Task: estimate the r2SCAN result for SnP2O7 (stannic pyrophosphate) (P-1, no. 2).
Answer: vib. entropy (50 K) 10 J/(mol K), vib. entropy (100 K) 38 J/(mol K), vib. entropy (200 K) 99 J/(mol K), vib. entropy (298 K) 154 J/(mol K), vib. entropy (600 K) 284 J/(mol K) and vib. entropy (1000 K) 398 J/(mol K)

Task: estimate the r2SCAN+U result for o-lutetium manganite (LuMnO3).
Answer: vib. entropy (50 K) 7.5 J/(mol K), vib. entropy (100 K) 25.5 J/(mol K), vib. entropy (200 K) 65.5 J/(mol K), vib. entropy (298 K) 101.0 J/(mol K), vib. entropy (600 K) 177.0 J/(mol K) and vib. entropy (1000 K) 238.0 J/(mol K)